Simulation summary

Within DFT (r2SCAN), CaNiH3 (space group Pm-3m) is found to have a cell volume of 42.85 Å³ and a number of atoms in the cell of 5. Within r²SCAN+rVV10, RuSiTa (space group Cmcm) is found to have a unit cell volume (Z = 4) of 175.6 Å³ and a volume per atom of 14.63 Å³. C2CaF6O6S2 (space group R-3) was studied in r²SCAN+D3(BJ), where its volume of the conventional unit cell (hexagonal axes, 51 atoms) equals 771.1 Å³. CuEu2Ge2Li (space group Imm2) was studied in DFT (PBE), where its unit cell volume equals 267.2 Å³, its number of atoms in the cell equals 12 and its volume per atom equals 22.27 Å³. Within SevenNet-l3i5 (machine-learned potential), C5MoTa4 (space group R-3m) is found to have a cell volume V (hexagonal axes, 30 atoms) of 332.7 Å³. Within HSE06+D3, BaGeN2 (space group I-42d) is found to have a unit cell volume of 242.2 Å³ and a number of atoms in the cell of 16. Au2InLaSi (space group P4/nmm) was studied in DFT (r2SCAN), where its cell volume V equals 216.4 Å³ and its number of atoms in the cell equals 10. Within DFT (r2SCAN), AsBiCa2Mg (space group Cmc21) is found to have a unit cell volume of 575.3 Å³ and a number of atoms in the cell of 20. CN (space group Pnnm) was studied in PET-OMAD-S+D3(BJ) (machine-learned potential), where its conventional cell volume (8 atoms) equals 48.90 Å³ and its volume per atom equals 6.112 Å³. AgIn2 (space group Fm-3m) was studied in rSCAN, where its unit cell volume equals 288.5 Å³ and its number of atoms in the cell equals 12. GeS2 (space group Pnnm) was studied in hybrid DFT (HSE06), where its cell volume V (6 atoms) equals 134.1 Å³ and its volume per atom equals 22.35 Å³. Within r²SCAN+D3(BJ)-ATM, NaCdClBr2 (space group P21/m) is found to have a unit-cell volume of 272.6 Å³ and a number of formula units Z of 2. Within SevenNet-0+D3(BJ) (machine-learned potential), cubic calcium titanate (space group Pm-3m) is found to have a cell volume V (5 atoms) of 57.65 Å³. Tl2O3 (thallium(III) oxide) (space group Ia-3) was studied in DFT (PBE), where its unit cell volume (80 atoms) equals 1249 Å³ and its volume per atom equals 15.61 Å³. Within PET-OMAD-S (machine-learned potential), C4HfSiZr2 (space group P3m1) is found to have a unit cell volume (Z = 1) of 116.2 Å³. Within MS0, Ba2SbZnN (space group P4/mmm) is found to have a unit-cell volume (Z = 1) of 142.9 Å³. Within MACE-MPA-0 (machine-learned potential), cubic cesium cadmium bromide is found to have a unit cell volume of 179.9 Å³ and a number of formula units Z of 1. Within DFT (r2SCAN), Hf4VCN4 (space group I4mm) is found to have a cell volume of 224.9 Å³, a number of atoms in the cell of 20 and a volume per atom of 11.24 Å³. HgSSnTe (space group P4/mmm) was studied in DFT (PBE), where its conventional cell volume equals 110.0 Å³ and its number of formula units Z equals 1. BaCl3Cs (space group P4/mbm) was studied in DFT (r2SCAN), where its conventional cell volume equals 402.3 Å³ and its number of atoms in the cell equals 10. Within r²SCAN+rVV10, Ba8ISb5 (space group I-4) is found to have a unit cell volume (28 atoms) of 1151 Å³. CrCu3La2P4 (space group P-4m2) was studied in MACE-MPA-0 (machine-learned potential), where its volume of the conventional unit cell equals 170.9 Å³ and its number of formula units Z equals 1. Within PET-OMat-S (machine-learned potential), AsGa4P3 (space group Amm2) is found to have a unit cell volume of 345.0 Å³ and a number of atoms in the cell of 16. Within r²SCAN+rVV10, ScSe3 (space group Cmcm) is found to have a cell volume of 337.1 Å³ and a number of atoms in the cell of 16.